Crystal, Symmetry, Case, Theory, Instantaneous local moment along one axis by DMFT on the frontier bands [μB]
VO2(M1), P21/c, "bands: r2scan, kelvin: 600", r2SCAN+DMFT on the frontier bands at 600 K, 1.01